Formula & Space group & System & Method & Remark & Result \\
\hline
V₃NdBa₂O₁₁ & P2₁/c & - & hybrid DFT (HSE06) & 4f levels left out & calculated band-gap energy 5.23 eV \\
Be₃SrO₄ & P6̄2c & free holes & HSE06 with spin–orbit coupling & - & absolute Seebeck coefficient S(T = 600 K) at doping level N = 1e+18 cm⁻³ 760 uV/K; absolute Seebeck coefficient S(T = 600 K) at doping level N = 1e+19 cm⁻³ 562 uV/K; absolute Seebeck coefficient S(T = 600 K) at doping level N = 1e+20 cm⁻³ 366 uV/K; absolute Seebeck coefficient S(T = 600 K) at doping level N = 1e+21 cm⁻³ 187 uV/K \\
NbYSr₂O₆ & P2₁/c & - & r2SCANh & without LO-TO splitting & top zone-centre optical mode 795 cm⁻¹ \\
Sn₂GaNiO₆ & R3 & - & DFT-PBEsol & - & enthalpy of formation -1.44 eV/atom \\
Ir₄SrB₄ & P4₂/n & - & DFT (r2SCAN) & - & 5d orbital population per Ir atom (occupied states) 7.9; occupied Ir 5d band center relative to the Fermi level -3.98 eV; 2p orbital population per B atom (occupied states) 2.5; occupied B 2p band center relative to the Fermi level -5.16 eV \\
InK₆Te₄Cl & P6₃mc & - & r2SCAN and r2SCAN+rVV10 & - & ε(0) 7.8 \\
C₁₃H₈AuN₃S₂ & C2 & - & r2SCAN+rVV10 & - & 5d orbital population per Au atom (occupied states) 9.1; VBM-referenced center of mass of the occupied Au 5d partial DOS -4.39 eV; 2p orbital population per C atom (occupied states) 2.7; VBM-referenced center of mass of the occupied C 2p partial DOS -4.92 eV; 2p orbital population per N atom (occupied states) 3.7; VBM-referenced center of mass of the occupied N 2p partial DOS -4.19 eV \\
Zn₂HgCdS₄ & Pm & keeping the CdHgZn₂Se₄ lattice & GW (G0W0 from PBEsol) & - & calculated band-gap energy 1.29 eV \\
ZnPdLu & P6̄2m & - & DFT (r2SCAN) & - & ⟨V_Bader⟩(Lu) 15.0 Å3; ⟨V_Bader⟩(Pd) 23.7 Å3; ⟨V_Bader⟩(Zn) 17.0 Å3 \\
BaSrSn & Pnma & electrons & r2SCAN with spin–orbit coupling & The undoped crystal's own electrons and holes change the coefficient by 10 μV/K or more up to 10¹⁹ per cm³ at 600 K and up to 10²⁰ at 900 K, and the second set's often at heavier doping and lower temperature too. Those values hang on the gap, and on giving electrons and holes the same relaxation time. r2SCAN usually makes a gap too narrow. HSE06 gives these bands a gap of 0.33 eV & absolute Seebeck coefficient S(T = 300 K) at doping level N = 1e+18 cm⁻³ -412 uV/K; absolute Seebeck coefficient S(T = 300 K) at doping level N = 1e+19 cm⁻³ -226 uV/K; absolute Seebeck coefficient S(T = 300 K) at doping level N = 1e+20 cm⁻³ -95 uV/K; absolute Seebeck coefficient S(T = 300 K) at doping level N = 1e+21 cm⁻³ -38 uV/K \\
AlNi₁₂As₃ & P4/mmm & - & DFT (r2SCAN) & - & D(EF) 0.61 per eV per atom \\
Tm₂PrNa₃S₆ & C2/m & - & DFT (r2SCAN) & - & electron mass parallel to the a-axis 0.51 m_e; electron effective mass along b 0.51 m_e; conduction-band effective mass normal to the (001) plane 0.73 m_e \\
Nb₂ScYGe₂ & P4mm & - & DFT (r2SCAN) & - & net spin moment 0.23 Bohr magnetons per atom \\
CdCsP₃O₉ & Pnma & substitutional Cl impurity at the O site (Cl_{O}), 4c site (0.36, 0.25, 0.57), most favorable growth conditions for this defect & r2SCAN with HSE06 band edges & - & formation energy with the Fermi level at midgap 1.42 eV \\
Hf8MnCo2 & C2/m & - & DFT (r2SCAN) & - & calculated band-gap energy 0.00 eV \\
SnRh₂LaP & P4/nmm & - & DFT (r2SCAN) & - & CIE L* 74; a* coordinate in CIELAB color space 1; b* 4; CIELAB chroma C* 4 \\
Ga₂Li₂ScCa & P3̄m1 & biaxial ε∥ = +3%, (0001) plane & DFT (r2SCAN) & without LO-TO splitting & top zone-centre optical mode 369 cm⁻¹ \\
Mg2AsN3 & Cmc21 & - & DFT (r2SCAN) & - & effective mass of electrons 0.30 m_e \\
CaSrSi & P4/nmm & - & DFT (r2SCAN) & - & single-crystal elastic constant C11 63.4 GPa; single-crystal elastic constant C12 27.5 GPa; single-crystal elastic constant C13 12.6 GPa; single-crystal elastic constant C33 78.4 GPa; single-crystal elastic constant C44 17.4 GPa; single-crystal elastic constant C66 32.6 GPa \\
inverse spinel In₂MgO₄ & Imma & T/K = 600 & DFT (r2SCAN) & - & κph 8.8 W m⁻¹ K⁻¹; kL (no isotope scattering) 8.8 W m⁻¹ K⁻¹; lattice thermal conductivity of a polycrystal with 100 nm grains 5.0 W m⁻¹ K⁻¹; lattice thermal diffusivity αL 2.8 mm²/s; isochoric heat capacity per unit volume 3.09 MJ/(m³ K); Cv-weighted anharmonic phonon linewidth as % of frequency 3.0 \\
ZrHf₂Mg & P4mm & substitutional In impurity at the Mg site (In_{Mg}), substituted fraction x = 1/9 & optB86b-vdW & - & near-Fermi-level density of states (DOS, window half-width ≈ 0.4 eV) 0.933 states/eV per atom \\
NiY₂P₂ & P6₃/mmc & - & DFT (r2SCAN) & - & EFG tensor eigenvalue Vzz for Y -1.23 ×10²¹ V/m²; Y-site field-gradient asymmetry parameter 0.00; EFG tensor eigenvalue Vzz for Ni 4.42 ×10²¹ V/m²; Ni-site field-gradient asymmetry parameter 0.00; Ni quadrupolar coupling constant CQ (absolute value) 17.3 MHz; highest nuclear quadrupole resonance frequency of nickel 8.66 MHz \\
BiBaNa & P6̄2m & - & r2SCAN+rVV10 & - & √⟨u²⟩ per Cartesian component for Na at 298 K 0.149 Å; √⟨u²⟩ per Cartesian component for Ba at 298 K 0.120 Å; √⟨u²⟩ per Cartesian component for Bi at 298 K 0.114 Å \\
CoMg₆O₈ & Fm3̄m & - & r2SCAN+U & - & enthalpy of formation -2.65 eV/atom \\
SrYbO₂H₂Cl₂ & P3m1 & - & hybrid DFT (HSE06) & - & calculated band-gap energy 2.24 eV \\
PrNaTe₂ & Fd3̄m & substitutional Zr impurity at the Pr site (Zr_{Pr}) & r2SCAN+rVV10 with HSE06 band edges & further charges may be stable; 4f levels left out & (1+/0) level relative to the valence band maximum 1.36 eV; donor ionization energy (1+/0) 0.26 eV \\
Ba5Si2N6 & P212121 & (021) surface, ending in 2 Ba over Ba, N, N and 2 Ba & DFT (r2SCAN) & - & tensile surface stress τ averaged over in-plane directions 1.2 N/m \\
MoY₆O₁₂ & R3̄ & substitutional Ca impurity at the Y site (Ca_{Y}) & the study of a defect (r2SCAN, against HSE06's band edges, with one trapped carrier's self-interaction removed) & - & mid-gap defect formation energy in the most favourable chemical-potential limit 1.22 eV; defect formation energy E_f (most stable site, EF at mid-gap, growth conditions favoring the defect) 1.22 eV \\
Pt₄Mg₃Sc₂ & C2/m & - & DFT (r2SCAN) & - & Sc-3d N(EF) per eV per Sc atom 0.50; Pt-5d N(EF) per eV per Pt atom 0.12 \\
PtMg₂Si & P6₃/mmc & (101̄1) slab, top layer Mg, then MgSi & DFT (r2SCAN) & - & tensile surface stress τ averaged over in-plane directions 2.0 N/m \\
Ru(0001) deposited on MgF₂(110) (rutile type) & - & - & r2SCAN+rVV10 & this method failed a lab check: a work of adhesion's change between two substrates & interfacial work of separation 0.750 J m-2; work of adhesion (limited to the metal's work of cohesion) 0.754 J m-2; contact angle (CA) 140 deg \\
KTaS5 & P21/c & As on S's site, site 4e at 0.45 0.08 0.05 & r2SCAN with HSE06 band edges & - & photoluminescence linewidth at 300 K for recombination of a conduction-band electron with the defect in charge state 0 0.43 eV \\